DFT results

r²SCAN predicts that Hf2WAl [P4/mmm] has a unit cell volume of 74.56 Å³ and a number of formula units Z of 1.
BEEF-vdW predicts that C8H10ClN3O [P-1] has a unit-cell volume of 515.1 Å³ and a number of atoms in the cell of 46.
PET-OMAD-S (machine-learned potential) gives Ti3Mo2C5 [C2/m] a unit-cell volume of 199.0 Å³ and a number of formula units Z of 2.
r²SCAN gives CsBeScSe3 [Cmcm] a unit cell volume of 644.9 Å³ and a number of formula units Z of 4.
GGA-PBEsol predicts that ScHf2Sb [P42/mmc] has a cell volume V (8 atoms) of 168.4 Å³.
r²SCAN gives ScPdZnAl [F-43m] a volume of the conventional unit cell (16 atoms) of 255.4 Å³.
r2SCAN-L gives Nb2TaIr [P42/mmc] a volume of the conventional unit cell of 137.4 Å³, a number of formula units Z of 2 and a volume per atom of 17.18 Å³.
GGA-PBE gives rutile MgF2 [P42/mnm] a unit cell volume (6 atoms) of 70.01 Å³.
HSE gives NaSb3O4Br2 [Amm2] a volume of the conventional unit cell (Z = 2) of 362.6 Å³ and a volume per atom of 18.13 Å³.
r²SCAN gives Fe5CoGa2 [P-4m2] a volume of the conventional unit cell (Z = 1) of 95.68 Å³ and a volume per atom of 11.96 Å³.
r²SCAN gives Zn2Ga3MoO8 [P4322] a cell volume of 592.5 Å³ and a number of atoms in the cell of 56.
r2SCAN+rVV10 gives NaIBr4 [C2/c] a cell volume of 820.6 Å³ and a number of atoms in the cell of 24.
r²SCAN predicts that ScB [P3m1] has a cell volume of 85.20 Å³, a number of formula units Z of 3 and a volume per atom of 14.20 Å³.
GGA-PBEsol predicts that MgLa2 [C2/c] has a unit cell volume of 365.9 Å³ and a number of atoms in the cell of 12.
r2SCAN+rVV10 gives La2LuScO6 [P3m1] a unit cell volume of 140.7 Å³ and a number of formula units Z of 1.
GGA-PBEsol predicts that In5Ga3P8 [C2/m] has a unit-cell volume of 603.4 Å³, a number of formula units Z of 2 and a volume per atom of 18.86 Å³.
r2SCAN+rVV10 gives NaYAu2As2 [Pnnm] a unit cell volume of 253.6 Å³ and a number of atoms in the cell of 12.
GGA-PBEsol gives Ge2SSe [R-3m] a unit cell volume (hexagonal axes) of 485.6 Å³ and a number of formula units Z of 6.
GGA-PBEsol gives NiAs-type PtSb [P63/mmc] a unit-cell volume (Z = 2) of 82.33 Å³.
MACE-MPA-0+D3(BJ) (machine-learned potential) gives CsCaBr3 [P4/mbm] a volume of the conventional unit cell of 364.6 Å³ and a number of formula units Z of 2.
GGA-PBEsol gives Ru2Co3Ag [P4/mmm] (remark: doubtful) a volume of the unit cell of 73.69 Å³ and a number of formula units Z of 1.
GGA-PBEsol predicts that Ti3Ga [I4/mmm] has a unit cell volume of 126.1 Å³ and a number of formula units Z of 2.
r2SCAN+U predicts that Y2Mn2O7 [Fd-3m] has a conventional cell volume of 974.2 Å³, a number of atoms in the cell of 88 and a volume per atom of 11.07 Å³.
GGA-PBE gives Mg2As2O5 [C2/c] a unit cell volume (36 atoms) of 617.8 Å³.
DFT-LDA gives BN [Fmm2] a unit-cell volume (8 atoms) of 69.87 Å³.
SCAN gives B2CTe [I-42d] a cell volume of 181.9 Å³, a number of atoms in the cell of 16 and a volume per atom of 11.37 Å³.
r²SCAN gives UPtAs [P3m1] a cell volume (3 atoms) of 62.73 Å³ and a volume per atom of 20.91 Å³.
MACE-MPA-0+D3(BJ) (machine-learned potential) gives CuSbCl4 [P2/m] a unit cell volume (Z = 1) of 145.9 Å³.
r²SCAN predicts that Pt2ZnGe [P21/m] has a volume of the conventional unit cell (Z = 2) of 134.6 Å³.
r2SCAN+rVV10 gives GaAlSeS2 [P-3m1] a unit-cell volume (Z = 2) of 210.8 Å³.
PET-MAD-S 1.6 (machine-learned potential) gives Cr5B3 [I4/mcm] a volume of the unit cell of 288.1 Å³ and a number of atoms in the cell of 32.
r2SCAN+SOC gives ordered In0.5Al0.5As0.75Sb0.25 [Cm] a volume of the conventional unit cell of 431.1 Å³ and a number of atoms in the cell of 16.